Simulation summary

[r2SCAN+rVV10] Ba3GeAs4 (space group Pnma): Ge-site Vzz = -5.96 ×10²¹ V/m², EFG asymmetry (Ge) = 0.86, Ge NQCC (absolute value) = 28.2 MHz, maximum germanium nuclear quadrupole resonance (NQR) frequency = 4.41 MHz